Calculated properties

[r2SCAN meta-GGA] WTaB in I4/mcm, chemically disordered alloy (remark: The cell didn't keep the structure that is given, since the atoms of one kind of site moved 0.20 Å together, so its values are those of a distorted form): ΔE_mix = -35.3 meV atom⁻¹, regular solution parameter Ω = -0.212 eV per shared site, density ρ = 16.15 g/cc, relative volume of mixing ΔV_mix/V_Vegard = -0.3 %
[r2SCAN meta-GGA] AlP0.969N0.031 in F-43m, random alloy: ΔE_mix = 23.4 meV atom⁻¹, regular solution parameter Ω = 1.569 eV per shared site, density ρ = 2.37 g/cc, relative volume of mixing ΔV_mix/V_Vegard = -0.2 %
[r2SCAN meta-GGA] V3Si0.25Ir0.75 in Pm-3n, random alloy: ΔE_mix = 3.9 meV atom⁻¹, regular solution parameter Ω = 0.082 eV per shared site, net magnetic spin moment μ_spin = 0.00 μB/atom, density ρ = 9.51 g/cc, relative volume of mixing ΔV_mix/V_Vegard = -0.1 %
[r2SCAN meta-GGA] LaSc0.75Rh0.25O3 in Pnma, chemically disordered alloy: ΔE_mix = -2.9 meV atom⁻¹, regular solution parameter Ω = -0.078 eV per shared site, density ρ = 6.25 g/cc, relative volume of mixing ΔV_mix/V_Vegard = -0.3 %
[r2SCAN meta-GGA] MgZnO (Mg fraction 0.938) in Fm-3m, chemically disordered alloy: ΔE_mix = -0.8 meV atom⁻¹, regular solution parameter Ω = -0.028 eV per shared site, density ρ = 3.82 g/cc, relative volume of mixing ΔV_mix/V_Vegard = 0.0 %
[r2SCAN meta-GGA] Co21Ga1.5Hf0.5B6 in Fm-3m, chemically disordered alloy: ΔE_mix = 0.2 meV atom⁻¹, regular solution parameter Ω = 0.015 eV per shared site, net magnetic spin moment μ_spin = 0.91 μB/atom, density ρ = 8.76 g/cc, relative volume of mixing ΔV_mix/V_Vegard = 0.0 %
[r²SCAN+U] Ni2Si0.75Ge0.25O4 in Fd-3m, random alloy: ΔE_mix = 1.4 meV atom⁻¹, regular solution parameter Ω = 0.052 eV per shared site, net magnetic spin moment μ_spin = 0.00 μB/atom, density ρ = 5.51 g/cc, relative volume of mixing ΔV_mix/V_Vegard = 0.0 %
[r2SCAN meta-GGA] La0.5Ca0.5Mg2Ni9 in R-3m, chemically disordered alloy: ΔE_mix = 0.9 meV atom⁻¹, regular solution parameter Ω = 0.043 eV per shared site, net magnetic spin moment μ_spin = 0.29 μB/atom, density ρ = 6.97 g/cc, relative volume of mixing ΔV_mix/V_Vegard = 0.0 %
[r2SCAN meta-GGA] Al0.25Sc0.75B2 in P6/mmm, chemically disordered alloy: ΔE_mix = -2.6 meV atom⁻¹, regular solution parameter Ω = -0.041 eV per shared site, density ρ = 3.56 g/cc, relative volume of mixing ΔV_mix/V_Vegard = 0.1 %
[r²SCAN+U] LuV0.75Ni0.25O3 in Pnma, random alloy: ΔE_mix = -54.6 meV atom⁻¹, regular solution parameter Ω = -1.456 eV per shared site, net magnetic spin moment μ_spin = 0.35 μB/atom, density ρ = 8.47 g/cc, relative volume of mixing ΔV_mix/V_Vegard = 0.4 %
[r2SCAN meta-GGA] Ga0.938Fe0.062P in F-43m, chemically disordered alloy: ΔE_mix = 9.7 meV atom⁻¹, regular solution parameter Ω = 0.332 eV per shared site, net magnetic spin moment μ_spin = 0.00 μB/atom, density ρ = 4.10 g/cc, relative volume of mixing ΔV_mix/V_Vegard = 0.8 %
[r2SCAN meta-GGA] (Co0.25Pd0.75)2MnAl in Fm-3m, chemically disordered alloy: ΔE_mix = -0.8 meV atom⁻¹, regular solution parameter Ω = -0.008 eV per shared site, net magnetic spin moment μ_spin = 1.25 μB/atom, density ρ = 8.08 g/cc, relative volume of mixing ΔV_mix/V_Vegard = 1.7 %